SbTe3 in Pmmm, No. 47 / r²SCAN+rVV10 / hull distance 112 meV atom⁻¹ / energy of cohesion 2.55 eV per atom / N(EF) 0.56 per eV per atom / unenhanced Sommerfeld coefficient γ 5.28 mJ/(mol K²) / density 6.68 g/cm³ / E_form (SOC) 0.028 eV per atom
SnV4N2O in P-6m2, No. 187 / PBEsol+DMFT / electronic heat capacity coefficient 28.184 mJ/(mol K²)